Calculated properties

C18H18O2 (P-1) by r2SCAN+rVV10 => heat of formation -0.14 eV per atom
monoclinic Co6 Fe1 (C2/m, monoclinic) by r²SCAN => heat of formation -0.06 eV per atom
tetragonal Fe2 Ni1 W1 (P4/mmm, tetragonal) by r²SCAN => heat of formation 0.19 eV per atom
TiNb3O2Cl7 (C2/c) by r2SCAN+U => heat of formation -1.99 eV per atom
tetragonal Cr1 Cu1 Ta2 (P4/mmm, tetragonal) by HSE => heat of formation 0.26 eV per atom
monoclinic O9 Pb2 Sb2 Si2 (P2<sub>1</sub>/c, monoclinic) by r²SCAN => heat of formation -1.99 eV per atom
rhombohedral Ag1 In2 Sr1 (R3m, rhombohedral) by MS0 => heat of formation -0.39 eV per atom
orthorhombic Hf1 In1 Zn2 Zr1 (Amm2, orthorhombic) by r²SCAN => heat of formation -0.35 eV per atom